Formula; Symmetry; Theory; Cell volume V [Å³]; Number of formula units Z
Ti4RuPd; P4/mmm; r2SCAN+SOC; 92.97; 1